DFT results

Compound & Symmetry & Functional & Remark & Net moment per formula unit [μB] \\
\hline
FeNbSi & Pnma & GGA-PBE & - & 0.00 \\
NaMn2InS4 & P-3m1 & r²SCAN & - & 0.00 \\
YLa₃Cs₄Se₈ & R3̄m & r²SCAN & - & 0.00 \\
TlRhEu & Pnma & PBE+U & another spin order may be lower & 7.1 \\
La₄Si₂O₇S₃ & I4₁/amd & r²SCAN & - & 0.00 \\
Al₂Re₄Ce & Cmmm & r²SCAN & - & 0.00 \\
Mn₃CoO₈ & R3̄m & r2SCAN+U & - & 10.00 \\
CoFeGe₂ & P3̄1m & r²SCAN & the magnetic order is undecided & 0.00 \\